DFT results

When Sc<sub>7</sub>ZrB<sub>16</sub> (scandium zirconium boride) (P6/mmm) is calculated with r2SCAN, the unit cell volume is 241.9 Å³ and the number of formula units Z is 1.
When intermetallic Mn<sub>2</sub>PtIn (F-43m) is calculated with MACE-MPA-0 (machine-learned potential), the unit cell volume (16 atoms) is 255.8 Å³.
When intermetallic CaZn<sub>2</sub> (P6<sub>3</sub>/mmc) is calculated with r2SCAN, the volume of the unit cell is 233.4 Å³ and the number of formula units Z is 4.
When LuOs2Al2B (P4/mmm) is calculated with r2SCAN, the cell volume V (Z = 1) is 93.75 Å³ and the volume per atom is 15.62 Å³.
We ran HSE06 on intermetallic LiZrRhSn (F-43m) and found that its volume of the conventional unit cell is 263.9 Å³ and its number of formula units Z is 4.
We ran PET-OMAD-S (machine-learned potential) on Cd<sub>3</sub>Mg<sub>3</sub>S<sub>2</sub>Se<sub>4</sub> (P3m1) and found that its unit cell volume is 311.4 Å³, its number of atoms in the cell is 12 and its volume per atom is 25.95 Å³.
We ran PBE on AcRh2Zn2 (I4/mmm) and found that its unit cell volume (Z = 2) is 197.2 Å³.
When HgCd7S6Se2 (P3m1) is calculated with Stillinger-Weber (force field), the unit cell volume is 409.0 Å³ and the number of formula units Z is 1.
When SnIn2Se2Te2 (R3m) is calculated with rev-vdW-DF2, the unit cell volume (hexagonal axes) is 598.1 Å³, the number of atoms in the cell is 21 and the volume per atom is 28.48 Å³.
When MgCd2Sb2 (P42/nmc) is calculated with r²SCAN+rVV10, the unit cell volume (40 atoms) is 1194 Å³.
When ScB<sub>4</sub>N<sub>5</sub> (I-4) is calculated with HSE06, the volume of the conventional unit cell is 142.1 Å³, the number of atoms in the cell is 20 and the volume per atom is 7.104 Å³.
When Li4Tl2CSe (R-3m) is calculated with AM05, the unit cell volume (hexagonal axes, 24 atoms) is 455.5 Å³.
We ran r2SCAN on Rb<sub>2</sub>NaRh<sub>3</sub>F<sub>12</sub> (rubidium sodium rhodium fluoride) (R-3m) and found that its cell volume (hexagonal axes) is 861.8 Å³ and its number of atoms in the cell is 54.
When intermetallic WPtAu (P4/nmm) is calculated with EAM (force field) (remark: doubtful: it relaxed to a cell whose proportions differ from the given one's by over 8%), the cell volume V is 98.96 Å³, the number of atoms in the cell is 6 and the volume per atom is 16.49 Å³.
When SnBe3S3Se (Pmm2) is calculated with r2SCAN, the unit cell volume is 149.0 Å³ and the number of formula units Z is 1.
We ran r2SCAN on Mg<sub>35</sub>P (magnesium phosphide) (P-6m2) and found that its unit cell volume (36 atoms) is 793.8 Å³.
We ran PBEsol on Al<sub>4</sub>AsSb<sub>3</sub> (I-42m) and found that its conventional cell volume is 441.5 Å³ and its number of formula units Z is 2.
When B<sub>2</sub>SbP (P-4m2) is calculated with PET-MAD-S 1.6+D3(BJ) (machine-learned potential), the unit cell volume is 57.58 Å³ and the number of formula units Z is 1.
We ran r2SCAN on Mg<sub>2</sub>VN<sub>3</sub> (magnesium vanadium nitride) (Cmc2<sub>1</sub>) and found that its unit cell volume is 288.0 Å³, its number of formula units Z is 4 and its volume per atom is 12.00 Å³.
When intermetallic Sc<sub>3</sub>Mn<sub>2</sub>Ga<sub>6</sub> (Pnma) is calculated with r2SCAN, the volume of the conventional unit cell is 738.3 Å³ and the number of formula units Z is 4.
When YSc<sub>3</sub>AlN<sub>5</sub> (yttrium scandium aluminum nitride) (I4mm) is calculated with MACE-MPA-0 (machine-learned potential), the cell volume (20 atoms) is 236.3 Å³.
We ran r2SCAN on ZnCr2Se4 (Fd-3m) and found that its cell volume (Z = 8) is 1169 Å³.
When AcLaTl2Se4 (P2/m) is calculated with SG4, the volume of the unit cell (Z = 1) is 254.0 Å³.
When intermetallic LaIrPt (Imma) is calculated with HSE06, the cell volume V is 230.4 Å³ and the number of atoms in the cell is 12.